Computed values

Task: estimate the r2SCAN meta-GGA result for Ac4RhIr2 (C2/m).
Answer: unscreened plasma energy of free electrons 3.62 eV, least unscreened plasma energy over polarisations 3.28 eV, lowest plasmon 11.62 eV, sunlight absorbed by an opaque piece 50 %, daylight through a 10 nm film 27 % and width of hyperbolic range 0.00 eV

Q: What does r2SCAN meta-GGA give for Sr2PtGeN (P21/m)?
A: The unscreened plasma energy of free electrons is 3.16 eV, the least unscreened plasma energy over polarisations is 1.26 eV, the lowest plasmon is 11.44 eV, the sunlight absorbed by an opaque piece is 54 % and the width of hyperbolic range is 1.05 eV.

Task: estimate the r2SCAN meta-GGA result for La2PtAgGe4 (Amm2).
Answer: unscreened plasma energy of free electrons 3.22 eV, least unscreened plasma energy over polarisations 2.52 eV, lowest plasmon 13.24 eV, plasmonic quality −ε1/ε2 at 633 nm 0.03, sunlight absorbed by an opaque piece 43 % and daylight through a 10 nm film 27 %

Task: estimate the r2SCAN meta-GGA result for RhIrPt2 (R3m).
Answer: unscreened plasma energy of free electrons 7.60 eV, least unscreened plasma energy over polarisations 6.63 eV, plasmonic quality −ε1/ε2 at 633 nm 0.96, sunlight absorbed by an opaque piece 18 %, daylight through a 10 nm film 12 % and width of hyperbolic range 0.00 eV

Task: estimate the r2SCAN meta-GGA result for Ca3Ni6GaB2 (R-3m).
Answer: unscreened plasma energy of free electrons 3.37 eV, least unscreened plasma energy over polarisations 2.72 eV, lowest plasmon 10.96 eV, plasmonic quality −ε1/ε2 at 633 nm 0.38, sunlight absorbed by an opaque piece 41 % and daylight through a 10 nm film 36 %

Q: What does r²SCAN+rVV10 give for Ba2Pt3AuSb4 (P-4m2)?
A: The unscreened plasma energy of free electrons is 4.08 eV, the least unscreened plasma energy over polarisations is 2.58 eV, the lowest plasmon is 12.37 eV, the plasmonic quality −ε1/ε2 at 633 nm is 0.13, the sunlight absorbed by an opaque piece is 44 % and the daylight through a 10 nm film is 36 %.

Task: estimate the r2SCAN meta-GGA result for Zr4FePt (I422).
Answer: unscreened plasma energy of free electrons 2.45 eV, least unscreened plasma energy over polarisations 2.25 eV, lowest plasmon 15.61 eV, plasmonic quality −ε1/ε2 at 633 nm 0.29, sunlight absorbed by an opaque piece 36 % and daylight through a 10 nm film 23 %

Task: estimate the r2SCAN meta-GGA result for Zr3RuIr2 (Cmmm).
Answer: unscreened plasma energy of free electrons 5.72 eV, least unscreened plasma energy over polarisations 4.64 eV, lowest plasmon 11.93 eV, sunlight absorbed by an opaque piece 41 %, daylight through a 10 nm film 22 % and width of hyperbolic range 0.00 eV